## CuPtAl12 [R-3]
GGA-PBEsol results
cell volume (hexagonal axes): 649.3 Å³
number of atoms in the cell: 42

## AgPd3Si4Zn2 [C2]
HSE12 results
volume of the conventional unit cell: 328.5 Å³
number of formula units Z: 2
volume per atom: 16.42 Å³

## Ta3In [P4/mmm]
HISS results
cell volume V: 74.16 Å³
number of formula units Z: 1

## O4SrW [Cmc21]
PET-MAD-S 1.6 (machine-learned potential) results
unit cell volume (Z = 4): 322.1 Å³

## CaHfSi2 [Amm2]
MACE-MPA-0 (machine-learned potential) results
conventional cell volume: 154.7 Å³
number of atoms in the cell: 8

## AsGa2InN2 [Imm2]
LDA results
unit-cell volume: 188.0 Å³
number of atoms in the cell: 12

## KLi2O4V [I-42m]
r²SCAN results
unit cell volume (16 atoms): 198.9 Å³

## delafossite YCuO2 [R-3m]
PET-OMAD-S (machine-learned potential) results
cell volume (hexagonal axes): 180.6 Å³
number of formula units Z: 3

## As2Be2Sb2SiSn [P1]
MS1 results
cell volume V: 186.9 Å³
number of formula units Z: 1

## Cr2GeC MAX phase [P63/mmc]
r²SCAN results
volume of the unit cell: 95.44 Å³
number of formula units Z: 2

## Al3Ga2Zn2 [C2/m]
r²SCAN results
cell volume: 222.8 Å³
number of atoms in the cell: 14

## MoO3 [Ama2]
r2SCAN+U results
cell volume: 254.2 Å³
number of atoms in the cell: 16
volume per atom: 15.89 Å³

## alpha-OPb [P4/nmm]
LDA results
volume of the unit cell: 77.65 Å³
number of formula units Z: 2

## Cu
EAM (force field) results
unit cell volume: 47.24 Å³
number of atoms in the cell: 4
volume per atom: 11.81 Å³

## Ti3Co4Ge4 [Immm]
r²SCAN results
unit cell volume: 296.9 Å³
number of formula units Z: 2

## Bi2Ti [Fddd]
PET-MAD-S 1.6 (machine-learned potential) results
cell volume V (Z = 16): 1187 Å³
volume per atom: 24.72 Å³

## Ba6O8Sn [Fm-3m]
LDA results
conventional cell volume (60 atoms): 1202 Å³

## CuBeSi [F-43m]
r²SCAN results
unit-cell volume: 149.8 Å³
number of formula units Z: 4

## SnSiO4 [C2221]
GGA-PBEsol results
unit cell volume: 387.5 Å³
number of atoms in the cell: 24

## Hf3ZrN [Pm-3m]
r²SCAN results
unit cell volume: 91.14 Å³
number of formula units Z: 1

## AlAs
GFN1-xTB (tight binding) results
cell volume: 173.7 Å³
number of atoms in the cell: 8

## PtNi3SiGe3 [Pm]
GGA-PBE results
volume of the unit cell: 113.3 Å³
number of formula units Z: 1

## Ag2SiSe2S [Cmc21]
GGA-PBEsol results
unit cell volume: 540.0 Å³
number of atoms in the cell: 24

## Mn4Fe3S7 [Pmmn]
GGA-PBEsol results
unit cell volume: 472.4 Å³
number of atoms in the cell: 28
volume per atom: 16.87 Å³

## GaInN6ScY3 [Cm]
GGA-PBEsol results
conventional cell volume: 303.9 Å³
number of atoms in the cell: 24

## wolframite NiO4W
r²SCAN results
volume of the conventional unit cell: 127.8 Å³
number of formula units Z: 2

## La6GdSe8 [Fm-3m]
HSE results
volume of the unit cell: 1774 Å³
number of atoms in the cell: 60

## Na6SiTe [P-6m2]
GGA-PBE results
cell volume: 232.6 Å³
number of atoms in the cell: 8
volume per atom: 29.08 Å³

## TaNiGa [Cmcm]
r²SCAN results
volume of the unit cell (12 atoms): 169.9 Å³

## wurtzite HgSe
rVV10 results
unit cell volume (Z = 2): 124.4 Å³

## Mg2NbN3 [P-3m1]
r²SCAN results
unit cell volume: 64.98 Å³
number of formula units Z: 1

## Hf4InRh [P4/mmm]
HSE results
unit cell volume: 122.9 Å³
number of atoms in the cell: 6
volume per atom: 20.49 Å³